Calculated properties

Crystal  Symmetry  Case  Theory  Remark  Calculated bandgap [eV]
ZrFe2GeC  Cmcm  -  hybrid DFT (HSE06)  -  0.00
As4 Ga3 Ge5 K1 La2 O2  Pm, #6  -  hybrid DFT (HSE06)  -  0.69
PbPo  F-43m  -  DFT (r2SCAN)  -  0.39
heazlewoodite-type Ni₃Se₂  -  -  v2-sregTM  -  0.00
C1 N1 S1 Tl1  Pbcm, #57  (010) surface, 10.0 Å thin film  DFT (PBEsol)  -  1.90
Hg2 P4 Sr3  C2/m, #12  +2% (010) biaxial strain  DFT-LDA  -  0.00
C1 Gd2  R3̄m, #166  -  hybrid DFT (HSE06)  -  0.00
Cl1 Nd1 Se1  Pnma, #62  -  hybrid DFT (HSE06)  4f levels left out  3.02